First-principles data

Task: estimate the PBEsol result for tetragonal TiCuSiP (P4/nmm).
Answer: unit cell volume 106.2 Å³, number of atoms in the cell 8 and volume per atom 13.27 Å³

Q: What does EAM (force field) give for cubic W₃Au (Pm3̄n)?
A: The unit cell volume (Z = 2) is 136.5 Å³ and the volume per atom is 17.07 Å³.

Q: What does PBEsol give for orthorhombic HfGeTe₄ (Cmc2₁)?
A: The unit cell volume is 678.8 Å³, the number of atoms in the cell is 24 and the volume per atom is 28.29 Å³.

Q: What does HSE06 give for monoclinic Sr₃ZrTi₂O₉ (C2/m)?
A: The unit cell volume is 749.4 Å³ and the number of atoms in the cell is 60.